formula  space group  case  method  largest persistent on-site moment along one axis in the paramagnetic DMFT solution [Bohr magnetons]  maximum DMFT instantaneous local moment √⟨m_z²⟩ [Bohr magnetons]
Co₄Pd₁₂S₇  I-43m, cubic  double counting: fixed, bands: pbesol, kelvin: 600  PBEsol+DMFT at 600 K with a fixed double counting, paramagnetic  1.66  1.88